Calculated properties

Formula; Space group; Theory; Result
tetragonal TaAuZn₂; P4mm; r²SCAN; "formation energy relative to the convex hull 86 meV atom⁻¹; cohesive energy Ec 3.69 eV/atom; Fermi-level density of states 0.27 per eV per atom; unrenormalized Sommerfeld coefficient γ0 2.56 mJ/(mol K²); mass per unit volume 13.54 g cm⁻³; formation energy with SOC -0.115 eV/atom"
tetragonal Fe₇Ir; I4/mmm; r²SCAN; "formation energy relative to the convex hull 0.0 meV atom⁻¹; cohesive energy Ec 5.07 eV/atom; Fermi-level density of states 0.59 per eV per atom; unrenormalized Sommerfeld coefficient γ0 11.04 mJ/(mol K²); mass per unit volume 9.90 g cm⁻³; formation energy with SOC -0.094 eV/atom"
cubic LuNi₇O₁₂; Im-3; r²SCAN+U; "formation energy relative to the convex hull 90 meV atom⁻¹; Fermi-level density of states 0.15 per eV per atom; unrenormalized Sommerfeld coefficient γ0 7.2 mJ/(mol K²); mass per unit volume 7.00 g cm⁻³"
rhombohedral Nb₂MnCo₃; R-3m; r²SCAN; "formation energy relative to the convex hull 122 meV atom⁻¹; cohesive energy Ec 5.12 eV/atom; Fermi-level density of states 0.94 per eV per atom; unrenormalized Sommerfeld coefficient γ0 13.32 mJ/(mol K²); mass per unit volume 8.76 g cm⁻³"
orthorhombic ZrWB₂; Amm2; r²SCAN; "formation energy relative to the convex hull 145 meV atom⁻¹; cohesive energy Ec 7.16 eV/atom; Fermi-level density of states 0.18 per eV per atom; unrenormalized Sommerfeld coefficient γ0 1.68 mJ/(mol K²); mass per unit volume 10.53 g cm⁻³; formation energy with SOC -0.642 eV/atom"
CaAuP; P63/mmc; r²SCAN; "formation energy relative to the convex hull 0.0 meV atom⁻¹; cohesive energy Ec 3.98 eV/atom; Fermi-level density of states 0.05 per eV per atom; unrenormalized Sommerfeld coefficient γ0 0.36 mJ/(mol K²); mass per unit volume 7.14 g cm⁻³; formation energy with SOC -1.028 eV/atom"
tetragonal LaRh₂Sb₂; P4/nmm; r²SCAN; "formation energy relative to the convex hull 0.0 meV atom⁻¹; cohesive energy Ec 4.93 eV/atom; Fermi-level density of states 0.58 per eV per atom; unrenormalized Sommerfeld coefficient γ0 6.85 mJ/(mol K²); mass per unit volume 8.96 g cm⁻³; formation energy with SOC -0.940 eV/atom"
triclinic Au₈InSb₂; P-1; r²SCAN; "formation energy relative to the convex hull 64 meV atom⁻¹; cohesive energy Ec 3.18 eV/atom; Fermi-level density of states 0.31 per eV per atom; unrenormalized Sommerfeld coefficient γ0 8.0 mJ/(mol K²); mass per unit volume 13.96 g cm⁻³; formation energy with SOC 0.001 eV/atom"
monoclinic Y₂V₄Ga₃C₃; C2/c; r²SCAN; "formation energy relative to the convex hull 53 meV atom⁻¹; cohesive energy Ec 5.50 eV/atom; Fermi-level density of states 0.59 per eV per atom; unrenormalized Sommerfeld coefficient γ0 16.6 mJ/(mol K²); mass per unit volume 6.23 g cm⁻³"
tetragonal Ca₂Cu₃ZnAs₄; P-4m2; r²SCAN; "formation energy relative to the convex hull 55 meV atom⁻¹; cohesive energy Ec 3.47 eV/atom; Fermi-level density of states 0.12 per eV per atom; unrenormalized Sommerfeld coefficient γ0 2.9 mJ/(mol K²); mass per unit volume 5.82 g cm⁻³"
monoclinic RbNiNpSe₃; P2₁/m; r²SCAN+rVV10; "formation energy relative to the convex hull 30 meV atom⁻¹; cohesive energy Ec 4.41 eV/atom; Fermi-level density of states 0.27 per eV per atom; unrenormalized Sommerfeld coefficient γ0 3.78 mJ/(mol K²); mass per unit volume 5.93 g cm⁻³; formation energy with SOC -1.268 eV/atom"
TaPdSi; Pnma; r²SCAN; "formation energy relative to the convex hull 35 meV atom⁻¹; cohesive energy Ec 6.20 eV/atom; Fermi-level density of states 0.52 per eV per atom; unrenormalized Sommerfeld coefficient γ0 3.66 mJ/(mol K²); mass per unit volume 11.7 g cm⁻³; formation energy with SOC -0.625 eV/atom"
monoclinic Pd₆Au₃Ga; P2₁/m; r²SCAN; "formation energy relative to the convex hull 7 meV atom⁻¹; cohesive energy Ec 4.03 eV/atom; Fermi-level density of states 0.52 per eV per atom; unrenormalized Sommerfeld coefficient γ0 12.3 mJ/(mol K²); mass per unit volume 13.83 g cm⁻³; formation energy with SOC -0.265 eV/atom"
trigonal La₃In₂Al; P-3m1; r²SCAN; "formation energy relative to the convex hull 50 meV atom⁻¹; cohesive energy Ec 3.91 eV/atom; Fermi-level density of states 0.35 per eV per atom; unrenormalized Sommerfeld coefficient γ0 5.04 mJ/(mol K²); mass per unit volume 6.22 g cm⁻³"
La4GeN2; Cmcm; r²SCAN; "formation energy relative to the convex hull 66 meV atom⁻¹; cohesive energy Ec 5.32 eV/atom; Fermi-level density of states 0.53 per eV per atom; unrenormalized Sommerfeld coefficient γ0 8.75 mJ/(mol K²); mass per unit volume 6.71 g cm⁻³"
tetragonal La₂MgCu₄Al₃; P-4m2; r²SCAN; "formation energy relative to the convex hull 49 meV atom⁻¹; cohesive energy Ec 3.92 eV/atom; Fermi-level density of states 0.67 per eV per atom; unrenormalized Sommerfeld coefficient γ0 15.9 mJ/(mol K²); mass per unit volume 5.49 g cm⁻³"